Calculated properties

[HSE06] cubic Lu6AlGaN2 (No. 225), lattice parameters set to Sc6AlGaN2 values: electronic density of states near the Fermi level (within about 0.2 eV) = 0.267 states/eV per atom